Simulation summary

crystal; space group; theory; B_0 [GPa]
orthorhombic ordered Hf0.5Ti0.5Ge2; #38; r2SCAN; 118
trigonal PbK2F6; #164; r2SCAN; 30
YNiAl; P-62m; r2SCAN; 99
triclinic C22H36MnN6O12; #2; r2SCAN+rVV10; 18